First-principles data

1. calcium aluminum indium oxide Ca2AlIn3O8 (Pm, #6): r²SCAN unit cell volume 182.6 Å³, number of atoms in the cell 14, volume per atom 13.04 Å³
2. W2SiC (Imm2, #44): OFR2 unit cell volume (Z = 2) 101.7 Å³
3. C8H21NO4S (P-1, #2): r²SCAN+rVV10 unit cell volume (70 atoms) 554.4 Å³, volume per atom 7.920 Å³
4. Y-Rh compound Y5Rh4 (Pnma, #62): r²SCAN unit cell volume 791.6 Å³, number of formula units Z 4
5. calcium zinc tungsten oxide Ca2ZnWO6 (I4/m, #87): HSE06 unit cell volume 235.2 Å³, number of atoms in the cell 20
6. Sc4MgCu (P4/mmm): r²SCAN unit cell volume (6 atoms) 131.2 Å³
7. tetragonal scheelite bismuth orthovanadate: r²SCAN unit cell volume (24 atoms) 304.8 Å³
8. In2AlBi3 (Cm): HSE06 unit cell volume 340.6 Å³, number of formula units Z 2
9. Rh-Ir-Cu compound RhIrCu4 (P4/mmm, #123): PBEsol unit cell volume 73.70 Å³, number of atoms in the cell 6
10. zinc mercury telluride ZnHgTe2 (P-4m2, #115): PBEsol unit cell volume 124.7 Å³, number of atoms in the cell 4
11. Zr2AuP (Amm2): HSE06 unit cell volume 149.5 Å³, number of formula units Z 2
12. lithium silver sulfide LiAgS (P4_2/mmc, #131): r²SCAN unit cell volume 108.4 Å³, number of formula units Z 2
13. Ta3MoN2 (P3m1): r²SCAN unit cell volume 78.53 Å³, number of formula units Z 1
14. NiAgAl (P4mm): r²SCAN unit cell volume 163.6 Å³, number of formula units Z 4
15. B5N4Sb (I-4, #82): PBEsol unit cell volume 157.5 Å³, number of atoms in the cell 20, volume per atom 7.875 Å³
16. kesterite-type copper zinc tin sulfide: AM05 unit cell volume 312.6 Å³, number of atoms in the cell 16, volume per atom 19.54 Å³